{"formula": "SrBi2S4", "sg": "Cmcm", "xc": "r²SCAN", "remark": "doubtful", "directionally averaged hole effective mass (harmonic mean) [m_0]": 0.402}
{"formula": "cesium barium cadmium selenide (Cs2BaCd2Se4)", "sg": "C2/m, #12", "xc": "GGA-PBEsol", "remark": "doubtful", "directionally averaged hole effective mass (harmonic mean) [m_0]": 1.149}
{"formula": "P2WO6", "sg": "C2/m, #12", "xc": "GGA-PBEsol", "remark": "doubtful", "directionally averaged hole effective mass (harmonic mean) [m_0]": 2.100}
{"formula": "lithium silver fluoride (LiAgF2)", "sg": "Pmma, #51", "xc": "GGA-PBEsol", "remark": "doubtful: the gap is so narrow that the bands may be inverted", "directionally averaged hole effective mass (harmonic mean) [m_0]": 1.684}